Calculations on Zr<sub>2</sub>RuAl<sub>3</sub> (R-3m) with HISS yield a volume of the unit cell (hexagonal axes, 18 atoms) of 303.9 Å³.
Calculations on ZrTi7Si8 (Pmmm) with vdW-DF2 yield a unit-cell volume (16 atoms) of 258.8 Å³ and a volume per atom of 16.17 Å³.
Calculations on Nb<sub>3</sub>MoCo<sub>12</sub> (P4/mmm) with PET-OMat-S (machine-learned potential) yield a unit cell volume of 191.2 Å³ and a number of atoms in the cell of 16.
Calculations on CaAgMgSi<sub>2</sub> (I-4m2) with rev-vdW-DF2 yield a unit cell volume (Z = 2) of 197.3 Å³.